Pt2Se3Te in P3m1, at 2 GPa
functional: DFT (LDA)
DOS within ~0.2 eV of E_F: 0.309 states/eV per atom

Y3Co2Ni in P4/mmm, (110) surface, 9.4 Å film
functional: r2SCAN+rVV10
DOS within ~0.2 eV of E_F: 0.645 states/eV per atom
spin polarization near the Fermi level: -8.97 %
maximum spin magnetic moment on a single atom: 1.529 Bohr magnetons

Co2Ag3Cu in P3m1, (11-20) surface, 4.0 Å film
functional: HSE12s
remark: doubtful: the cells may be in different spin or electronic states, so their differences needn't come from the stated change
DOS within ~0.2 eV of E_F: 0.212 states/eV per atom
spin polarization near the Fermi level: -1.41 %
maximum spin magnetic moment on a single atom: 2.415 Bohr magnetons

Ti3Sn in Pm-3m, +2.4% biaxial strain in the (110) plane, other dimensions held
functional: rev-vdW-DF2
DOS within ~0.2 eV of E_F: 1.566 states/eV per atom
mean Fermi speed: 1.754 10⁵ m/s
strain energy: 15.59 meV/atom
average in-plane stress (σ_xx + σ_yy)/2 (tensile > 0): 6.034 GPa

BaAu2GaAl in P4/nmm
functional: hybrid DFT (HSE06)
DOS within ~0.2 eV of E_F: 0.492 states/eV per atom

Ti4Cr in I4/m, -3% biaxial strain in the (001) plane
functional: hybrid DFT (HSE06)
DOS within ~0.2 eV of E_F: 0.883 states/eV per atom
strain energy: 22.77 meV/atom
average in-plane stress (σ_xx + σ_yy)/2 (tensile > 0): -7.541 GPa

BaSrPt2Ga2Sn4 in Amm2
functional: hybrid DFT (HSE06)
DOS within ~0.2 eV of E_F: 0.275 states/eV per atom

Au3AgZn4 in R-3m, at 10 GPa
functional: OFR2
DOS within ~0.2 eV of E_F: 0.230 states/eV per atom

Ti2MnIr2PdGa2 in P-4m2
functional: DFT (PBEsol)
DOS within ~0.2 eV of E_F: 0.307 states/eV per atom

Mg2BiN in R-3m
functional: optB86b-vdW
DOS within ~0.2 eV of E_F: 0.120 states/eV per atom

Pt5SiP in P4/mmm
functional: BLYP
DOS within ~0.2 eV of E_F: 0.446 states/eV per atom

CoNiRu6 in Cmmm, on the lattice of CoNiCu6
functional: hybrid DFT (HSE06)
DOS within ~0.2 eV of E_F: 0.620 states/eV per atom
spin polarization near the Fermi level: -17.30 %
maximum spin magnetic moment on a single atom: 2.118 Bohr magnetons

Nb5Sn in Cmmm, (100) surface, 9.2 Å film
functional: DFT (PBEsol)
DOS within ~0.2 eV of E_F: 0.950 states/eV per atom

MgZn4Te5 in R-3m
functional: DFT (PBEsol)
DOS within ~0.2 eV of E_F: 0.375 states/eV per atom

SrCu2Ga2 in P4/nmm
functional: DFT (LDA)
DOS within ~0.2 eV of E_F: 0.464 states/eV per atom

CdCo3Al2 in P4/mmm
functional: SCAN+rVV10
DOS within ~0.2 eV of E_F: 0.369 states/eV per atom